{"compound": "Mg2HgS3", "space_group": "Fdd2", "system": "self-trapped electron", "method": "r2SCAN meta-GGA", "remark": "no self-trapped carrier was found", "polaron self-trapping energy [eV]": 0.00}
{"compound": "NbCu3Se2S2", "space_group": "Cmm2", "system": "small hole polaron", "method": "r2SCAN meta-GGA", "remark": "no self-trapped carrier was found", "polaron self-trapping energy [eV]": 0.00}
{"compound": "sodium yttrium ruthenium hydride NaYRuH6", "space_group": "F-43m", "system": "small electron polaron", "method": "r2SCAN meta-GGA", "remark": "no self-trapped carrier was found", "polaron self-trapping energy [eV]": 0.00}
{"compound": "strontium stannate", "space_group": "Cmcm", "system": "small electron polaron", "method": "r2SCAN meta-GGA", "remark": "no self-trapped carrier was found", "polaron self-trapping energy [eV]": 0.00}
{"compound": "defect chalcopyrite Al2CdTe4", "system": "small hole polaron", "method": "r²SCAN+rVV10", "remark": "no self-trapped carrier was found", "polaron self-trapping energy [eV]": 0.00}
{"compound": "lithium orthoniobate", "space_group": "P2/c", "system": "small electron polaron", "method": "r2SCAN meta-GGA", "polaron self-trapping energy [eV]": 0.81, "E_c − E_t [eV]": 2.11, "lattice deformation energy [eV]": 1.30, "migration barrier [eV]": 0.16}
{"compound": "Cu3PSe2S2", "space_group": "Pmn21", "system": "small electron polaron", "method": "r2SCAN meta-GGA", "remark": "no self-trapped carrier was found", "polaron self-trapping energy [eV]": 0.00}
{"compound": "strontium selenite", "space_group": "P21/m", "system": "small hole polaron", "method": "r2SCAN meta-GGA", "polaron self-trapping energy [eV]": 0.60, "level position above the VBM [eV]": 1.71, "lattice deformation energy [eV]": 1.11, "migration barrier [eV]": 0.31}
{"compound": "Ca8AsP3I4", "space_group": "R-3m", "system": "small hole polaron", "method": "r²SCAN+rVV10", "polaron self-trapping energy [eV]": 0.13, "level position above the VBM [eV]": 0.40, "lattice deformation energy [eV]": 0.27}
{"compound": "zinc antimonite", "space_group": "P42/mbc", "system": "small electron polaron", "method": "r2SCAN meta-GGA", "remark": "no self-trapped carrier was found", "polaron self-trapping energy [eV]": 0.00}
{"compound": "ordered Sc0.125Ga0.875N", "space_group": "Cm", "system": "small hole polaron", "method": "r2SCAN meta-GGA", "remark": "no self-trapped carrier was found", "polaron self-trapping energy [eV]": 0.00}
{"compound": "Ho2Si4CN6", "space_group": "P21/c", "system": "small hole polaron", "method": "r2SCAN meta-GGA", "polaron self-trapping energy [eV]": 0.14, "level position above the VBM [eV]": 0.64, "lattice deformation energy [eV]": 0.50}
{"compound": "ordered Ge0.125Si0.875", "space_group": "P-43m", "system": "small electron polaron", "method": "r2SCAN meta-GGA", "remark": "no self-trapped carrier was found", "polaron self-trapping energy [eV]": 0.00}
{"compound": "C4H6N7NaO2", "space_group": "P21/c", "system": "small hole polaron", "method": "r²SCAN+rVV10", "polaron self-trapping energy [eV]": 0.40, "level position above the VBM [eV]": 0.96, "lattice deformation energy [eV]": 0.56, "migration barrier [eV]": 0.40}
{"compound": "chalcopyrite SnBeAs2", "system": "small hole polaron", "method": "r2SCAN meta-GGA", "remark": "no self-trapped carrier was found", "polaron self-trapping energy [eV]": 0.00}
{"compound": "ordered Mg0.75Zn0.25O", "space_group": "P4/mmm", "system": "small hole polaron", "method": "r2SCAN meta-GGA", "polaron self-trapping energy [eV]": 0.16, "level position above the VBM [eV]": 1.39, "lattice deformation energy [eV]": 1.23, "migration barrier [eV]": 0.07}
{"compound": "dilithium naphthalenedicarboxylate", "space_group": "P21/c", "system": "small electron polaron", "method": "r²SCAN+rVV10", "remark": "the carrier may be free", "polaron self-trapping energy [eV]": 0.20}
{"compound": "barium strontium oxide Ba2SrO3", "space_group": "Immm", "system": "small hole polaron", "method": "r2SCAN meta-GGA", "polaron self-trapping energy [eV]": 0.09, "level position above the VBM [eV]": 1.25, "lattice deformation energy [eV]": 1.16}
{"compound": "Ba7ZrB6O18", "space_group": "R-3", "system": "small hole polaron", "method": "r2SCAN meta-GGA", "polaron self-trapping energy [eV]": 0.95, "level position above the VBM [eV]": 2.29, "lattice deformation energy [eV]": 1.34}
{"compound": "magnesium aluminum titanium oxide MgAl2TiO6", "space_group": "R3", "system": "small hole polaron", "method": "r2SCAN meta-GGA", "polaron self-trapping energy [eV]": 0.71, "level position above the VBM [eV]": 1.96, "lattice deformation energy [eV]": 1.25, "migration barrier [eV]": 0.20}
{"compound": "AgZn2GaO4", "space_group": "I-42m", "system": "self-trapped electron", "method": "r2SCAN meta-GGA", "remark": "no self-trapped carrier was found", "polaron self-trapping energy [eV]": 0.00}